We ran r2SCAN on Pd8Sb in I4/mmm and found that its computed Eg (with SOC) is 0.00 eV.
We ran r2SCAN on Ca2Rh2Bi in C2/c and found that its computed Eg (with SOC) is 0.00 eV.